Computed values

DFT-r2SCAN predicts that Sc4RhIn3 (space group P4/mmm) (remark: the magnetic order is undecided) has a magnetic moment per formula unit of 0.00 μB. DFT-r2SCAN predicts that Fe2RhPt6 (space group C2/m, #12) has a magnetic moment per formula unit of 9.23 μB. DFT-r2SCAN predicts that CuMn2S3 (space group Ibam) has a net magnetic moment of 0.00 μB per formula unit. r²SCAN+rVV10 gives (Se6)(Te3Se3) (space group R3, #146) a total spin moment of 0.00 μB/formula unit.